Simulation summary

Task: estimate the r2SCAN result for PtMgY2O6 [R3, No. 146].
Answer: theoretical E_gap 2.74 eV

Task: estimate the r2SCAN + spin-orbit coupling result for negative charge carriers (e⁻) in indium monochloride (InCl) [Cmcm, No. 63].
Answer: thermopower at 600 K for a doping level of 1e+18 cm⁻³ -566 μV K⁻¹, thermopower at 600 K for a doping level of 1e+19 cm⁻³ -369 μV K⁻¹, thermopower at 600 K for a doping level of 1e+20 cm⁻³ -185 μV K⁻¹ and thermopower at 600 K for a doping level of 1e+21 cm⁻³ -60 μV K⁻¹

Q: What does r2SCAN give for BaGa2Sn4 [Cmmm]?
A: The orbital-resolved DOS at E_F for Ba 5d (eV⁻¹ per Ba atom) is 0.29, the orbital-resolved DOS at E_F for Ga 4s (eV⁻¹ per Ga atom) is 0.10, the orbital-resolved DOS at E_F for Ga 4p (eV⁻¹ per Ga atom) is 0.28, the orbital-resolved DOS at E_F for Sn 5s (eV⁻¹ per Sn atom) is 0.066 and the orbital-resolved DOS at E_F for Sn 5p (eV⁻¹ per Sn atom) is 0.40.

Task: estimate the r2SCAN+rVV10 result for CsAgAu2Se2 [C2/m].
Answer: effective mass of holes at 6° to the bc-plane normal 0.38 m_e, b-axis hole effective mass 0.43 m_e and hole effective mass m_h* at 6° from [001] 0.79 m_e

Task: estimate the r2SCAN result for marcasite-type ruthenium diarsenide (remark: without LO-TO splitting).
Answer: highest Γ-point phonon frequency 302 cm⁻¹

Q: What does r2SCAN+U+rVV10 give for MnTlKBr4 [P21/m, No. 11]?
A: The average Bader charge of K is 0.85 e, the average Bader charge of Tl is 0.72 e, the average Bader charge of Mn is 1.27 e and the average Bader charge of Br is -0.71 e.

Q: What does r2SCAN and HSE06 give for Pd2HfF8 [C2/m]?
A: The static k value is 6.6.

Q: What does r2SCAN give for caesium hexafluoroplatinate(IV) (Cs2PtF6) [P-3m1, No. 164] (at 300 kelvin)?
A: The cubic anharmonicity of the forces at classical thermal amplitudes as a percentage of the harmonic term is 19, the percentage contribution of four-phonon processes to the scattering of heat-carrying phonons is 22 and the off-diagonal contribution to lattice thermal conductivity in percent is 17.

Q: What does r2SCAN+rVV10 give for amorphous Hf64Zr24Mg12 oxide (remark: a learned potential made the glass)?
A: The mass per unit volume is 8.00 g cm⁻³.

Task: estimate the r2SCAN result for Eu4N2BrCl [P-6m2, No. 187].
Answer: volume magnetization μ_0M 1.88 T and degree of spin polarisation at the Fermi energy 100 %

Q: What does r2SCAN give for BeCdGe2P4 [I-4]?
A: The m_e* is 0.31 m_e.

Task: estimate the r2SCAN+rVV10 result for TcNa2I6 [R-3, No. 148].
Answer: unsigned on-site spin magnetic moment (Tc, w/ SOC) 2.36 Bohr magnetons

Q: What does HSE06 give for Zn2PbCs2S4 [C2/m, No. 12]?
A: The theoretical E_gap is 2.33 eV.

Task: estimate the HSE06 result for neutral Vac_Sr (next to 3 Se and 3 Te) in Sr3SeTe2 [P-3m1, No. 164] (24 atoms per supercell, pure elements as reference) (remark: doubtful: it includes the strain energy of another functional's geometry).
Answer: formation energy E_f 6.97 eV

Q: What does r2SCAN give for Ti5Si4 [P41212, No. 92]?
A: The theoretical E_gap is 0.00 eV.

Task: estimate the r2SCAN+rVV10 result for TaFe2Te3 [P21/m, No. 11] (at 300 kelvin).
Answer: median mean free path of heat-carrying phonons 46 nm, median v_g (heat carriers) 1.6 km/s and median lifetime of heat-carrying phonons 26 ps

Task: estimate the an optimally tuned hybrid result for aluminium nitride (AlN).
Answer: theoretical E_gap 6.48 eV
As measured, AlN (P63mc) has a band gap of 6.02 eV.

Q: What does r2SCAN+rVV10 give for C13H16N2O4 [P-1, No. 2]?
A: The m_e* at 15° from [1−10] is 0.78 m_e and the effective electron mass m*_e (∥ [110]) is 9.2 m_e.

Task: estimate the r2SCAN result for Mg2Zr4CN [P-3m1].
Answer: density of states within about 0.2 eV of the Fermi energy 0.614 states/eV per atom

Task: estimate the SevenNet-l3i5 (machine-learned potential) result for PdNi4 [I4/m] (remark: without LO-TO splitting).
Answer: highest Γ-point phonon frequency 239 cm⁻¹

Task: estimate the HSE06 result for SiSn [P63mc, No. 186].
Answer: theoretical direct gap E_g,dir 0.939 eV, G_H 43.03 GPa, Young's modulus (Voigt–Reuss–Hill average) 105.7 GPa, C11 126.9 GPa, C12 39.14 GPa and C13 28.28 GPa

Q: What does r2SCAN give for a (211)-oriented A15 V3Sb surface (outermost layer V, subsurface VSb)?
A: The specific surface energy is 2.16 J m-2.

Q: What does rSCAN give for Cd2Hg2S3Se [Pm]?
A: The m_e* is 0.05 m_e.

Q: What does r2SCAN+rVV10 give for VNb3S8 [R-3m, No. 166]?
A: The density of states at the Fermi level is 0.40 per eV per atom.

Q: What does r2SCAN give for SnV6Sb [Pm-3, No. 200]?
A: The G is 68.4 GPa, the Young's modulus E is 182 GPa, the transverse contraction ratio is 0.33, the theoretical density is 7.61 g cm⁻³, the bulk modulus (K) is 181 GPa and the A^U is 1.0.

Task: estimate the r2SCAN+U result for VTiO3 [R-3, No. 148].
Answer: electron effective mass m_n* (density of states) 19 m_e, conduction-band effective DOS at 300 K 2e+21 per cm³, spacing of the two lowest conduction bands in the spin channel of the CBM 0.00 eV, effective hole mass 3.9 m_e, DOS effective mass m*_DOS (holes) 3.4 m_e and VB effective density of states at 300 K 1.6e+20 per cm³

Task: estimate the rVV10 result for Ca2Ge4AsP3 [Pm, No. 6] (sheared by +4.5% between the [010] and [001] axes).
Answer: lowest zone-center optical phonon frequency (negative if imaginary) 63.43 cm⁻¹

Task: estimate the r2SCAN result for In8Cu4La [I4/mmm, No. 139].
Answer: free-carrier plasma frequency 4.91 eV, rms electron group velocity at E_F 7.34 ×10⁵ m/s, electrical resistivity times electron MFP 15.9 ×10⁻¹⁶ Ω m², smallest principal plasma frequency 4.88 eV, maximum plasma frequency 4.96 eV and product of resistivity and electron mean free path along the most favourable axis 15.6 ×10⁻¹⁶ Ω m²

Task: estimate the r2SCAN result for AgAuCl6 [R-3, No. 148] (ε_biax = -1.5% in the (0001) plane).
Answer: lowest zone-center optical phonon frequency (negative if imaginary) 73.17 cm⁻¹

Q: What does r2SCAN give for TlYMo2O8 [P-3m1] (remark: has imaginary modes)?
A: The lowest phonon frequency ω_min (imaginary shown as negative) is -18 cm⁻¹ and the maximum phonon wavenumber is 971 cm⁻¹.

Task: estimate the HSE06 result for S_O in amorphous tungsten-oxygen (25 at.% W and 75 at.% O) (avg. over sites) (remark: this method missed its lab check; a learned potential made the glass; only 3 of 6 sites gave a value).
Answer: vertical charge transition level above the VBM, charge -1 to 0 2.54 eV and E_CBM − ε_vert(-1→0) 1.17 eV

Q: What does PBEsol give for Sn4CuAg4Au [Pm, No. 6] (ε_biax = -0.5% in the (100) plane)?
A: The longest Ag–X distance (X = first-shell neighbor) is 3.497 Å and the lattice strain perpendicular to the (100) planes is 0.895 %.